DFT results

1. B1 Ni4 Zr1 in R3m, No. 160: r²SCAN mass per unit volume 8.18 g/cm3, energy relative to competing phases 37 meV/atom, cohesive energy E_c 5.52 eV/atom, D(E_F) 0.57 per eV per atom
2. Na2Pb2S3 in I213: r²SCAN+rVV10 mass per unit volume 5.48 g/cm3, energy relative to competing phases 18 meV/atom, cohesive energy E_c 3.44 eV/atom
3. strontium zincate (SrZnO2) in Pnma, No. 62: r²SCAN+rVV10 mass per unit volume 5.66 g/cm3, energy relative to competing phases -21 meV/atom, cohesive energy E_c 4.71 eV/atom
4. Ba1 Ni1 P2 in Pmma, No. 51: r²SCAN mass per unit volume 4.47 g/cm3, energy relative to competing phases 68 meV/atom, cohesive energy E_c 4.24 eV/atom
5. fergusonite yttrium orthoniobate in C2/c, No. 15: r²SCAN+U mass per unit volume 5.53 g/cm3, energy relative to competing phases -113 meV/atom; vs experiment: density 5.57 g/cm³ (β-fergusonite, calculated from cell)
6. Mg2 Ru5 Sb1 Sn2 in C2/m, No. 12: r²SCAN mass per unit volume 9.67 g/cm3, energy relative to competing phases 32 meV/atom, cohesive energy E_c 4.57 eV/atom, D(E_F) 0.52 per eV per atom
7. BiMnO3 in R-3: r²SCAN+U mass per unit volume 8.36 g/cm3; vs experiment: BiMnO3 (perovskite): density 8.43 g/cm³ (from unit-cell volume)
8. B4 Co4 N3 Y3 in I4/mmm, No. 139: PBE mass per unit volume 6.37 g/cm3, energy relative to competing phases -5 meV/atom, cohesive energy E_c 6.21 eV/atom, D(E_F) 0.27 per eV per atom
9. Be1 Co2 Hf1 in Fm-3m, No. 225: r²SCAN mass per unit volume 10.48 g/cm3, cohesive energy E_c 5.09 eV/atom, D(E_F) 0.12 per eV per atom
10. Al2 Sn1 Te4 in I4, No. 79: r²SCAN+rVV10 mass per unit volume 5.06 g/cm3, energy relative to competing phases 35 meV/atom, cohesive energy E_c 3.42 eV/atom
11. Na3NiH5 in I4mm: r²SCAN mass per unit volume 2.26 g/cm3, cohesive energy E_c 2.40 eV/atom
12. La5 N1 Pb3 in I4/mcm, No. 140: PBE mass per unit volume 7.64 g/cm3, energy relative to competing phases -50 meV/atom, cohesive energy E_c 4.75 eV/atom, D(E_F) 0.30 per eV per atom
13. Rb2CrO3 in Cmcm: r²SCAN+U mass per unit volume 3.77 g/cm3
14. titanium(II) selenide (TiSe) in I4_1md, No. 109: r²SCAN mass per unit volume 6.17 g/cm3, cohesive energy E_c 4.88 eV/atom, D(E_F) 0.074 per eV per atom
15. F6 Na1 Sc1 Sn1 in C2/c, No. 15: r²SCAN mass per unit volume 3.55 g/cm3, energy relative to competing phases 59 meV/atom, cohesive energy E_c 4.84 eV/atom
16. Li5 Mn3 O8 in F222, No. 22: r²SCAN+U mass per unit volume 4.06 g/cm3, D(E_F) 0.054 per eV per atom